Computed values

1. rhombohedral Cs3PS3 in R3m: WC computed electronic band gap 2.47 eV